DFT results

r2SCAN run on orthorhombic SnNi2Dy6 (Immm) finished: NN Ni–Ni separation = 2.51 Å, first-neighbor distance r(Dy–Ni) = 2.69 Å, first-neighbor distance r(Dy–Sn) = 3.05 Å
a learned potential run on Ge21Sb18Se61 glass finished: mass per unit volume = 4.618 g/cm3, atomic number density ρ_0 = 32.584 atoms/nm³, average number of nearest neighbors per atom = 2.687
r2SCAN run on monoclinic NbHf2Mg3N6 (C2/m) finished: avg. Bader charge (Mg) = 1.73 e, avg. Bader charge (Hf) = 2.33 e, avg. Bader charge (Nb) = 2.19 e, avg. Bader charge (N) = -2.00 e
r2SCAN+rVV10 run on rhombohedral NpH2Br (R-3m) finished: net magnetic moment μ = 0.00 Bohr magnetons per atom
r2SCAN run on orthorhombic AlZnPt2GeSi (Pnma) finished: width of the hyperbolic energy window = 0.00 eV, C*_ab = 25, L* = 80, colour coordinate a* = 9, b* color value (+ yellow, − blue) = 23, lowest principal plasma energy = 5.28 eV
r2SCAN run on tetragonal Au5La4Ca (P4/mmm) finished: volume-normalized absorption cross section of a small nanosphere in water (400–700 nm) = 36 μm²/μm³, volume-normalized absorption cross section of a small nanosphere in water (700–1350 nm) = 6.5 μm²/μm³
r2SCAN run on monoclinic HfO2, sulfur-nitrogen pair (S_O–N_i) (remark: S_O–N_i(+5) can rearrange into a lower defect; S_O–N_i(+5) may not be converged; S_O–N_i can rearrange into a lower defect; a level of S_O–N_i may be missing) finished: metastable transition level (5+/4+) above E_v = 0.31 eV
PBEsol with spin–orbit coupling run on cubic ZrSb (P213) finished: electrical resistivity at 300 K = 21.0 micro-ohm cm